First-principles data

[r2SCAN+rVV10 with HSE06 band edges] monolayer WSSe (S side down) on PdBi2 (remark: this method failed a lab check: a barrier's change between two contacts, against spectra): electron barrier = 0.272 eV, hole barrier = 1.66 eV
[r2SCAN+rVV10] BaCuSb [P63/mmc]: interband ε2 (3 eV) = 8.1, interband ε2 (5 eV) = 8.2